Simulation summary

compound, space group, case, method, remark, result
Zn2Ge2As3P, C2, O on P's site, r²SCAN with HSE06 band edges, -, transition level above valence band (+1/0) 0.29 eV; transition level below conduction band (+1/0) 1.06 eV; transition level above valence band (0/-1) 0.57 eV; transition level below conduction band (0/-1) 0.78 eV
cristobalite-type boron arsenate, -, Fe substitutional on As, DFT-HSE06, further charges may be stable, transition level above valence band (+1/0) 1.41 eV; transition level below conduction band (+1/0) 5.45 eV; transition level above valence band (0/-1) 2.57 eV; transition level below conduction band (0/-1) 4.29 eV; transition level above valence band (-1/-2) 3.89 eV; transition level below conduction band (-1/-2) 2.97 eV
Hf2ON2, "I4/mmm, tetragonal", native Hf interstitial, r²SCAN with HSE06 band edges, further charges may be stable, transition level above valence band (+4/+3) 0.37 eV; transition level below conduction band (+4/+3) 2.65 eV; transition level above valence band (+3/+2) 1.49 eV; transition level below conduction band (+3/+2) 1.54 eV; transition level above valence band (+2/+1) 2.87 eV; transition level below conduction band (+2/+1) 0.15 eV
MgZn2N2 (magnesium zinc nitride), "P-3m1, trigonal", N monovacancy, r²SCAN with HSE06 band edges, further charges may be stable, transition level above valence band (+1/0) 1.45 eV; transition level below conduction band (+1/0) 0.00 eV
Cd3BeS4, P-43m, Be vacancy, r²SCAN with HSE06 band edges, further charges may be stable, transition level above valence band (+4/+2) 0.14 eV; transition level below conduction band (+4/+2) 2.62 eV; transition level above valence band (-1/-2) 1.25 eV; transition level below conduction band (-1/-2) 1.51 eV
bismuth orthoborate (BiBO3), "P21/c, monoclinic", Si substitutional on B, r²SCAN with HSE06 band edges, -, transition level above valence band (+1/0) 3.26 eV; transition level below conduction band (+1/0) 1.16 eV; transition level above valence band (0/-1) 3.49 eV; transition level below conduction band (0/-1) 0.93 eV
Ca3MgO4 (calcium magnesium oxide), "Cmmm, orthorhombic", "N substitutional on O, 4h position, fractional coordinates 0.26, 0, 0.5", r²SCAN with HSE06 band edges, further charges may be stable, transition level above valence band (+2/0) 1.12 eV; transition level below conduction band (+2/0) 4.49 eV; transition level above valence band (0/-1) 2.46 eV; transition level below conduction band (0/-1) 3.16 eV
alpha-aluminum(III) oxide, -, complex formed by a C substitutional on O and a C substitutional on O, DFT-r2SCAN, a level of C_O–C_O may be missing, transition level above valence band (+2/+1) 2.76 eV; transition level above valence band (+1/0) 3.28 eV; transition level above valence band (0/-1) 4.07 eV; transition level above valence band (-1/-2) 4.57 eV
Pa3Rh3Sb4, I-43d, Sn on Sb's site, r²SCAN with HSE06 band edges, -, transition level above valence band (0/-1) 0.01 eV; transition level below conduction band (0/-1) 0.90 eV
Ba2CaF6 (barium calcium fluoride), "Immm, orthorhombic", interstitial H atom, r²SCAN with HSE06 band edges, -, transition level above valence band (+1/-1) 5.73 eV; transition level below conduction band (+1/-1) 2.93 eV
MgCdTe2 (magnesium cadmium telluride), "Cm, monoclinic", "Al substitutional on Mg, 2a site at (0, 0, 0)", r²SCAN+rVV10 with HSE06 band edges, -, transition level above valence band (+1/0) 2.36 eV; transition level below conduction band (+1/0) 0.03 eV
Mo2SeS3, "P3m1, trigonal", "Gd substitutional on Mo, 1a site at (0, 0, 0)", r²SCAN+rVV10 with HSE06 band edges, further charges may be stable; 4f levels left out, transition level above valence band (0/-1) 0.09 eV; transition level below conduction band (0/-1) 1.08 eV